Simulation summary

Compound  Space group  Method  Result
orthorhombic Sb2Se3  Pnma  PBE0  cell volume V (20 atoms) 590.6 Å³
CsSmCdSe3  Cmcm, No. 63  DFT-PBE  cell volume V 811.0 Å³; number of formula units Z 4
Ba2CaB6O12  R-3, No. 148  mBEEF  cell volume V (hexagonal axes, 63 atoms) 813.9 Å³; volume per atom 12.92 Å³
InSiS3  P-31m  optB86b-vdW  cell volume V 218.7 Å³; number of atoms in the cell 10; volume per atom 21.87 Å³